Computed values

Mo3Al4Ge2 in #5; r2SCAN; elastic stiffness constant C44: 63.4 GPa; elastic stiffness constant C55: 76.5 GPa; elastic stiffness constant C66: 126 GPa; elastic stiffness constant C15: 2.3 GPa; elastic stiffness constant C25: -3.8 GPa; elastic stiffness constant C35: -15.9 GPa
Cr2MnGeN in #25; r2SCAN; elastic stiffness constant C11: 220 GPa; elastic stiffness constant C12: 50.0 GPa; elastic stiffness constant C13: 44.4 GPa; elastic stiffness constant C22: 223 GPa; elastic stiffness constant C23: 65.5 GPa; elastic stiffness constant C33: 228 GPa
La3Cu2Ga7 in R-3m; r2SCAN; elastic stiffness constant C11: 139 GPa; elastic stiffness constant C12: 43.1 GPa; elastic stiffness constant C13: 58.8 GPa; elastic stiffness constant C33: 135 GPa; elastic stiffness constant C44: 60.8 GPa; elastic stiffness constant C14: -8.8 GPa
gallium selenite in #176; r2SCAN; elastic stiffness constant C11: 69.7 GPa; elastic stiffness constant C12: 41.9 GPa; elastic stiffness constant C13: 24.2 GPa; elastic stiffness constant C33: 145 GPa; elastic stiffness constant C44: 26.1 GPa
Ni2GeSi in #11; r2SCAN; elastic stiffness constant C44: 92.7 GPa; elastic stiffness constant C55: 130 GPa; elastic stiffness constant C66: 127 GPa; elastic stiffness constant C15: 10.0 GPa; elastic stiffness constant C25: -0.5 GPa; elastic stiffness constant C35: -13.9 GPa
TbRhSb in Pnma; r2SCAN; elastic stiffness constant C11: 167 GPa; elastic stiffness constant C12: 68.1 GPa; elastic stiffness constant C13: 74.7 GPa; elastic stiffness constant C22: 197 GPa; elastic stiffness constant C23: 133 GPa; elastic stiffness constant C33: 191 GPa
Ba2Sr2BiSbO in I4mm; r2SCAN+rVV10; elastic stiffness constant C11: 82.6 GPa; elastic stiffness constant C12: 26.8 GPa; elastic stiffness constant C13: 21.0 GPa; elastic stiffness constant C33: 66.6 GPa; elastic stiffness constant C44: 20.3 GPa; elastic stiffness constant C66: 41.0 GPa
BaCa(CO3)2 in P21/m; r2SCAN; elastic stiffness constant C44: 33.9 GPa; elastic stiffness constant C55: 23.8 GPa; elastic stiffness constant C66: 30.5 GPa; elastic stiffness constant C15: 1.2 GPa; elastic stiffness constant C25: -5.8 GPa; elastic stiffness constant C35: -6.7 GPa
La3Co4Zn2 in C2/m; r2SCAN; elastic stiffness constant C44: 19.1 GPa; elastic stiffness constant C55: 17.9 GPa; elastic stiffness constant C66: 14.0 GPa; elastic stiffness constant C15: -9.5 GPa; elastic stiffness constant C25: 7.3 GPa; elastic stiffness constant C35: 17.9 GPa
SrLa2GeN4 in #63; r2SCAN; elastic stiffness constant C44: 41.0 GPa; elastic stiffness constant C55: 61.4 GPa; elastic stiffness constant C66: 28.8 GPa
gallium metaphosphate in #9; r2SCAN; elastic stiffness constant C44: 47.9 GPa; elastic stiffness constant C55: 56.3 GPa; elastic stiffness constant C66: 68.3 GPa; elastic stiffness constant C15: -15.5 GPa; elastic stiffness constant C25: -5.7 GPa; elastic stiffness constant C35: -5.7 GPa
C7H14ClNO6 in #2; r2SCAN+rVV10; elastic stiffness constant C24: -1.3 GPa; elastic stiffness constant C25: -2.3 GPa; elastic stiffness constant C26: 3.2 GPa; elastic stiffness constant C34: 2.0 GPa; elastic stiffness constant C35: -5.2 GPa; elastic stiffness constant C36: 3.0 GPa
Pr4N2Se3 in #15; r2SCAN; elastic stiffness constant C11: 123 GPa; elastic stiffness constant C12: 43.3 GPa; elastic stiffness constant C13: 46.6 GPa; elastic stiffness constant C22: 136 GPa; elastic stiffness constant C23: 49.5 GPa; elastic stiffness constant C33: 92.9 GPa
UMn4Al8 in #139; r2SCAN; elastic stiffness constant C11: 247 GPa; elastic stiffness constant C12: 26.4 GPa; elastic stiffness constant C13: 36.3 GPa; elastic stiffness constant C33: 215 GPa; elastic stiffness constant C44: 78.1 GPa; elastic stiffness constant C66: 56.4 GPa
Y2SbSe in #59; r2SCAN+rVV10; elastic stiffness constant C44: 28.0 GPa; elastic stiffness constant C55: 80.4 GPa; elastic stiffness constant C66: 28.7 GPa
Ca3Ni4Si4 in #71; r2SCAN; elastic stiffness constant C44: 47.7 GPa; elastic stiffness constant C55: 53.1 GPa; elastic stiffness constant C66: 41.0 GPa
PdCr(NH3)4O4 in #141; r2SCAN+rVV10; elastic stiffness constant C11: 75.1 GPa; elastic stiffness constant C12: 37.1 GPa; elastic stiffness constant C13: 15.3 GPa; elastic stiffness constant C33: 47.4 GPa; elastic stiffness constant C44: 2.0 GPa; elastic stiffness constant C66: 23.7 GPa
LaNi4Pt in Cmmm; r2SCAN; elastic stiffness constant C44: 59.3 GPa; elastic stiffness constant C55: 77.0 GPa; elastic stiffness constant C66: 65.5 GPa
VMo2S4 in #12; r2SCAN; elastic stiffness constant C46: 12.0 GPa
C10H18CaO5 in #2; r2SCAN+rVV10; elastic stiffness constant C11: 29.0 GPa; elastic stiffness constant C12: 15.3 GPa; elastic stiffness constant C13: 21.3 GPa; elastic stiffness constant C22: 45.7 GPa; elastic stiffness constant C23: 25.9 GPa; elastic stiffness constant C33: 115 GPa
MgCu2Al in #225; r2SCAN; elastic stiffness constant C11: 142 GPa; elastic stiffness constant C12: 88.6 GPa; elastic stiffness constant C44: 90.9 GPa
W2Ru5Ir in #38; r2SCAN; elastic stiffness constant C44: 191 GPa; elastic stiffness constant C55: 189 GPa; elastic stiffness constant C66: 188 GPa
Ti2Ir5Si in #55; r2SCAN; elastic stiffness constant C11: 509 GPa; elastic stiffness constant C12: 155 GPa; elastic stiffness constant C13: 211 GPa; elastic stiffness constant C22: 474 GPa; elastic stiffness constant C23: 238 GPa; elastic stiffness constant C33: 466 GPa
Sc3CoGa5 in #189; r2SCAN; elastic stiffness constant C11: 185 GPa; elastic stiffness constant C12: 55.5 GPa; elastic stiffness constant C13: 68.5 GPa; elastic stiffness constant C33: 184 GPa; elastic stiffness constant C44: 91.4 GPa
MgPt3O8 in #166; r2SCAN+rVV10; elastic stiffness constant C11: 311 GPa; elastic stiffness constant C12: 93.2 GPa; elastic stiffness constant C13: 32.2 GPa; elastic stiffness constant C33: 61.0 GPa; elastic stiffness constant C44: 15.0 GPa; elastic stiffness constant C14: 3.6 GPa
Y3Rh2Ga9 in #71; r2SCAN; elastic stiffness constant C11: 185 GPa; elastic stiffness constant C12: 85.2 GPa; elastic stiffness constant C13: 75.4 GPa; elastic stiffness constant C22: 160 GPa; elastic stiffness constant C23: 61.1 GPa; elastic stiffness constant C33: 189 GPa
La3Ga4Al7 in #12; r2SCAN; elastic stiffness constant C46: -3.0 GPa
InGa3Se4 in #186; r2SCAN+rVV10; elastic stiffness constant C11: 93.2 GPa; elastic stiffness constant C12: 26.7 GPa; elastic stiffness constant C13: 10.5 GPa; elastic stiffness constant C33: 33.8 GPa; elastic stiffness constant C44: 9.2 GPa
Pr3CBr5 in #2; r2SCAN+rVV10; elastic stiffness constant C24: 2.5 GPa; elastic stiffness constant C25: -1.6 GPa; elastic stiffness constant C26: -9.2 GPa; elastic stiffness constant C34: -10.6 GPa; elastic stiffness constant C35: -7.0 GPa; elastic stiffness constant C36: 3.0 GPa
Ca2Au3Al4Ge2 in #65; r2SCAN; elastic stiffness constant C44: 36.0 GPa; elastic stiffness constant C55: 36.8 GPa; elastic stiffness constant C66: 45.7 GPa
Sr2CuGa3 in #69; r2SCAN; elastic stiffness constant C44: 31.9 GPa; elastic stiffness constant C55: 28.3 GPa; elastic stiffness constant C66: 30.0 GPa
SrP3 in #12; r2SCAN; elastic stiffness constant C11: 95.9 GPa; elastic stiffness constant C12: 20.4 GPa; elastic stiffness constant C13: 26.0 GPa; elastic stiffness constant C22: 112 GPa; elastic stiffness constant C23: 32.5 GPa; elastic stiffness constant C33: 103 GPa